At the HSE06+D3 level, bismuth selenide bromide [P6_3mc] shows a cell volume V (Z = 2) of 194.1 Å³.

According to r2SCAN+rVV10, TlCu(SO4)(OH) [P21/m] has a volume of the unit cell of 225.4 Å³, a number of formula units Z of 2 and a volume per atom of 12.52 Å³.

According to PET-OMAD-S (machine-learned potential), copper aluminium ditelluride [P-4m2] has a cell volume V of 107.9 Å³ and a number of formula units Z of 1.

At the r2SCAN+D4 level, ditantalum carbide [R-3m] shows a unit-cell volume (hexagonal axes) of 124.7 Å³ and a number of formula units Z of 3.

According to PBE+U, trimanganese tellurate [R-3] has a volume of the conventional unit cell (hexagonal axes) of 757.8 Å³, a number of formula units Z of 6 and a volume per atom of 12.63 Å³.

According to MACE-MPA-0 (machine-learned potential), YbMn2Ge2 [I4/mmm] (remark: not the ground state) has a cell volume of 169.1 Å³ and a number of formula units Z of 2.

At the r2SCAN+D3(BJ) level, 1T-Nb2CS2 [P-3m1] shows a unit-cell volume of 79.44 Å³ and a number of atoms in the cell of 5.

According to r2SCAN+rVV10, potassium dicyanamide [P-62m] has a unit cell volume of 230.9 Å³, a number of formula units Z of 3 and a volume per atom of 12.83 Å³.

According to HSE06, ordered Cd0.25Zn0.75O [I-42m] has a cell volume V (16 atoms) of 206.4 Å³ and a volume per atom of 12.90 Å³.

According to r2SCAN, MgHfZrN3 [C2/m] has a volume of the conventional unit cell (24 atoms) of 274.6 Å³.

At the r2SCAN level, CrRu3 [Pmm2] shows a unit cell volume of 53.36 Å³ and a number of atoms in the cell of 4.

According to PBEsol, GeTa3C3Sn [Amm2] has a cell volume V (Z = 2) of 265.1 Å³.